First-principles data

HSE06+BSE predicts that RbNiO6I (space group P312) (at 4.5 GPa) has a first bright exciton energy EX of 2.791 eV and an energy at which optical absorption first reaches 10 per micrometre of 2.641 eV.
HSE06+BSE gives NH4Br (space group Imm2) (remark: doubtful: the result may have an error that comes from the set-up or the analysis) a first bright exciton energy EX of 6.411 eV and an index of refraction at 589 nm (excitons included) of 1.652. Experimentally, NH4Br (cubic, Pm-3m) has a refractive index of 1.712 (at 589 nm, 298 K).